Computed values

Compound  Space group  Method  Remark  ΔEf [eV atom⁻¹]
tetragonal Fe4IrGa5  P4/mmm  DFT-PBEsol  -  -0.20
ZrNiCuZn  F-43m  DFT-r2SCAN  -  -0.29
Ag3Au2Ga3  Cmcm  DFT-r2SCAN  -  -0.07
tetragonal Ti10CrBi4Sb  I422  DFT-r2SCAN  -  -0.25
monoclinic Mg2Li  C2/c  DFT-PBEsol  -  -0.03
monoclinic PdCrSe4  P2/m  DFT-HSE06  doubtful: it includes the strain energy of another functional's geometry  -0.45
tetragonal NbPt8  I4/mmm  DFT-PBEsol  -  -0.39
CdGeN2  I-42d  DFT-PBEsol  -  -0.07